First-principles data

SevenNet-0 (machine-learned potential) gives In$_{7}$Pd$_{2}$Sc in I4/mmm, tetragonal a unit cell volume of 458.4 Å³, a number of formula units Z of 2 and a volume per atom of 22.92 Å³.
rVV10 predicts that TaPt3Se8 in C2/m has a unit cell volume (24 atoms) of 547.3 Å³.
HSE12 predicts that CdAuNiSr in R3m, rhombohedral has a unit cell volume (hexagonal axes) of 284.9 Å³ and a number of atoms in the cell of 12.
MACE-MPA-0 (machine-learned potential) gives ZnAgLiSiSe$_{3}$Te in P1, triclinic a unit cell volume (Z = 1) of 204.4 Å³ and a volume per atom of 25.54 Å³.
DFT-HSE06 gives PdTlCl$_{3}$ in Cmcm, orthorhombic a unit cell volume of 502.4 Å³, a number of atoms in the cell of 20 and a volume per atom of 25.12 Å³.
r2SCAN+rVV10 predicts that Au$_{2}$CoTe$_{5}$ in P2/m, monoclinic has a unit cell volume (Z = 1) of 195.9 Å³.
DFT-PBEsol predicts that AlZnIr$_{4}$B$_{4}$ in C2/m, monoclinic has a unit cell volume (20 atoms) of 221.6 Å³ and a volume per atom of 11.08 Å³.
AM05 predicts that 3C-Ag has a unit cell volume of 66.53 Å³, a number of atoms in the cell of 4 and a volume per atom of 16.63 Å³.
DFT-PBEsol gives InTlCuAgSe$_{4}$ in I-4, tetragonal a unit cell volume (16 atoms) of 418.5 Å³.
HSE06+D3 gives BaFe$_{2}$O$_{3}$(OH)$_{2}$·9H$_{2}$O in P-1, triclinic a unit cell volume of 667.5 Å³ and a number of atoms in the cell of 74.
r2SCAN0 predicts that In$_{2}$CF$_{2}$ in P-3m1, trigonal has a unit cell volume of 63.63 Å³ and a number of formula units Z of 1.
r2SCAN+U gives VFe$_{3}$Mn$_{2}$O$_{8}$ in R-3m, rhombohedral a unit cell volume (hexagonal axes, 42 atoms) of 465.8 Å³.
PBE+D3(BJ) predicts that MoSSe in P-3m1 has a unit cell volume of 110.9 Å³, a number of atoms in the cell of 6 and a volume per atom of 18.48 Å³.
r2SCAN+rVV10 predicts that Ru$_{2}$LuSi$_{2}$ in I4/mmm, tetragonal has a unit cell volume (10 atoms) of 159.9 Å³.
TM predicts that AgPS in Pnma has a unit cell volume of 241.4 Å³, a number of atoms in the cell of 12 and a volume per atom of 20.11 Å³.
DFT-PBEsol predicts that Zn$_{6}$SSe$_{2}$Te$_{3}$ in Pmm2, orthorhombic has a unit cell volume of 293.9 Å³, a number of formula units Z of 1 and a volume per atom of 24.49 Å³.